Computed values

Formula	Space group	Theory	Maximum p-type thermoelectric figure of merit at 600 K (κ$_L$ scaled from 300 K)
BiO$_4$Y	P2/c, no. 13	derived from AMSET without the carriers' screening of phonons (r2SCAN's bands fitted to HSE06's, with spin-orbit coupling), and from the phonons' Boltzmann equation (r2SCAN)	0.050
ordered AlSb$_{0.5}$As$_{0.5}$	I$\bar{4}$2d, no. 122	derived from AMSET without the carriers' screening of phonons (r2SCAN's bands fitted to HSE06's, with spin-orbit coupling), and from the phonons' Boltzmann equation (r2SCAN+rVV10)	0.087
AlBi3S6	Cmc2_1	derived from AMSET without the carriers' screening of phonons (r2SCAN's bands fitted to HSE06's, with spin-orbit coupling), and from the phonons' Boltzmann equation (r2SCAN+rVV10)	0.856
S$_6$Si$_2$Sn	C2/c, no. 15	derived from AMSET without the carriers' screening of phonons (r2SCAN's bands fitted to HSE06's, with spin-orbit coupling), and from the phonons' Boltzmann equation (r2SCAN+rVV10)	0.122
CoScTe	F$\bar{4}$3m, no. 216	derived from AMSET without the carriers' screening of phonons (r2SCAN's bands fitted to HSE06's, with spin-orbit coupling), and from the phonons' Boltzmann equation (r2SCAN)	0.238
ZnHfN2	P3m1	derived from AMSET without the carriers' screening of phonons (r2SCAN's bands fitted to HSE06's, with spin-orbit coupling), and from the phonons' Boltzmann equation (r2SCAN)	0.106